{"formula": "Mg2GeSiN4", "sg": "Pmn21", "case": "Al on Mg's site, in the growth that favours it most", "xc": "r2SCAN with HSE06 band edges", "formation energy (EF = Eg/2) [eV]": 0.55}
{"formula": "3R-CuO2Rh", "case": "Dy substituting for Cu, in the growth that favours it most", "xc": "r2SCAN with HSE06 band edges", "remark": "further charges may be stable", "formation energy (EF = Eg/2) [eV]": 4.24}
{"formula": "monoclinic Hf2S6Ti", "sg": "C2/m, monoclinic", "case": "S self-interstitial, in the growth that favours it most", "xc": "r2SCAN+rVV10 with HSE06 band edges", "formation energy (EF = Eg/2) [eV]": 0.53}
{"formula": "monoclinic CCuLiO3", "sg": "P2_1/c, monoclinic", "case": "Li-on-Cu antisite defect, in the growth that favours it most", "xc": "r2SCAN with HSE06 band edges", "formation energy (EF = Eg/2) [eV]": 0.43}